Computed values

- La2ZnIrO6 (P21/c): r2SCAN meta-GGA volume of the unit cell 252.0 Å³, number of formula units Z 2
- hcp magnesium (P6<sub>3</sub>/mmc): r2SCAN+rVV10 volume of the unit cell (2 atoms) 44.67 Å³, volume per atom 22.34 Å³
- Mn3Si (Fm-3m): DFT (PBEsol) (remark: doubtful) volume of the unit cell (Z = 4) 172.3 Å³
- Ga<sub>6</sub>AsP<sub>2</sub>Sb<sub>3</sub> (P31m): DFT (PBE) volume of the unit cell (12 atoms) 309.2 Å³